Computed values

Within DFT-r2SCAN, trigonal Pt2 S2 Se4 V1 in P-3m1 (spin-unpolarized) (remark: doubtful: it includes the strain energy of another functional's geometry) is found to have an energy relative to the ferromagnetic start of 438.1 meV per V atom.